DFT results

We ran r2SCAN+rVV10 on I4/mcm Ta2B(211) on R-3m NaScO2(10-11) and found that its shortest film–substrate distance is 2.03 Å and its interface dipole barrier is 3.14 eV.